First-principles data

Compound, Space group, Theory, Maximum Pockels coefficient r_max [pm/V], max. electro-optic FOM (n³r) [pm/V], Largest n³r divided by the dielectric constant along the field [pm/V]
BaSe2S, P-421m, r2SCAN and r2SCAN+rVV10, 0.92, 14.5, 1.12